Computed values

r2SCAN+rVV10 gives Sr3GaSb3 (P21/c) an effective hole mass along a direction tilted 14° from the c axis of 0.25 m_0, a hole effective mass at 14° from the normal to the bc plane of 0.62 m_0 and an effective hole mass parallel to b of 0.63 m_0.

PBEsol predicts that rhombohedral HfCoNiSi3 (R3m) (+1% (0001) biaxial strain) has a calculated VBM–CBM gap of 0.00 eV.

r2SCAN predicts that monoclinic Li2USnSe4 (P2/m) has a selenium 4p occupation number per atom of 4.7 and a centroid of the occupied Se 4p PDOS (E_VBM = 0) of -2.80 eV.

r2SCAN+D3(BJ) predicts that trigonal LiRhS2 (P-3m1) (shear strain of +1.5% between the [0001] and [1-100] directions) (remark: without LO-TO splitting) has a highest phonon wavenumber at q = 0 (without LO–TO splitting) of 341 cm-1.